{"formula": "Pm-3m TiRu(100) on I4/mmm SnF4(001)", "xc": "r2SCAN+rVV10 with HSE06 band edges", "remark": "this method failed a lab check: a barrier's change between two metals on one substrate", "electron barrier [eV]": 0.01, "hole barrier [eV]": 5.53}
{"formula": "AcCoIrO6", "sg": "P312", "xc": "r2SCAN+U", "electron mass (in the ab plane) [m_e]": 2.4}
{"formula": "La5Co2", "sg": "C2/c", "xc": "r²SCAN", "bulk modulus [GPa]": 36}
{"formula": "YCuMgTe3", "sg": "P2_1/m", "xc": "r2SCAN+rVV10", "field gradient Vzz (Mg) [×10²¹ V/m²]": -0.071, "field gradient's asymmetry (Mg)": 0.71, "quadrupole coupling size (Mg) [MHz]": 0.344, "highest NQR line (Mg) [MHz]": 0.095}
{"formula": "orthorhombic Ni2Ge (001) on tetragonal MoO2 (101)", "xc": "r2SCAN+rVV10", "work of separation [J/m²]": 2.38, "shortest distance across [Å]": 1.83}
{"formula": "BaSi(PO4)2", "sg": "C2/m", "case": "K-for-Ba substitution (K_Ba)", "xc": "r2SCAN with HSE06 band edges", "remark": "further charges may be stable", "transition level above valence band (0/-1) [eV]": 1.21, "transition level below conduction band (0/-1) [eV]": 6.19}
{"formula": "Fe6Zn2C", "sg": "P4/mmm", "xc": "r²SCAN", "plasma frequency [eV]": 3.69, "rms Fermi velocity [×10⁵ m/s]": 3.18, "resistivity times mean free path [×10⁻¹⁶ Ω m²]": 14.6, "lowest plasma frequency [eV]": 2.97, "highest plasma frequency [eV]": 4.00, "resistivity times mean free path along best axis [×10⁻¹⁶ Ω m²]": 12.7}
{"formula": "Pt3Te2", "sg": "R32", "case": "-0.75% biaxial strain in the (11-20) plane", "xc": "r²SCAN", "density of states within about 0.2 eV of the Fermi level [states/eV per atom]": 0.297, "energy relative to the unstrained cell [meV/atom]": 1.279, "mean in-plane stress, positive in tension [GPa]": -1.265}
{"formula": "Ag2PbSe2O8", "sg": "R-3m", "xc": "PBEsol", "lowest optical phonon at the zone centre (negative if imaginary) [cm⁻¹]": -122.0, "mean electronic relative permittivity": 4.632, "long-wavelength refractive index (mean over directions)": 2.152, "birefringence (extraordinary less ordinary index)": 0.053}
{"formula": "YAlSe3", "sg": "Pm", "xc": "r2SCAN+rVV10", "nearest neighbours (Al–Se) [Å]": 2.31, "nearest neighbours (Y–Se) [Å]": 2.79}
{"formula": "Sc2Pd3Al", "sg": "P-3m1", "xc": "r²SCAN", "elastic constant (C11) [GPa]": 192, "elastic constant (C12) [GPa]": 105, "elastic constant (C13) [GPa]": 101, "elastic constant (C33) [GPa]": 205, "elastic constant (C44) [GPa]": 27.6, "elastic constant (C14) [GPa]": 5.3}
{"formula": "Ba8PdZn2", "sg": "C2/m", "xc": "r²SCAN", "volume [Å³ per atom]": 43.6}
{"formula": "LaAgZn2", "sg": "F-43m", "xc": "MACE-MPA-0 (machine-learned potential)", "bulk modulus [GPa]": 60}
{"formula": "FeCo4Sn5", "sg": "P4/mmm", "xc": "SevenNet-l3i5 (machine-learned potential)", "volume [Å³ per atom]": 15.7}
{"formula": "LuScSb2", "sg": "R-3m", "xc": "r²SCAN", "bulk modulus [GPa]": 69}
{"formula": "Cu2MgSiS4", "sg": "I-42m", "xc": "GW (G0W0 from r2SCAN)", "quasiparticle weight at valence top": 0.72, "quasiparticle weight at conduction bottom": 0.80}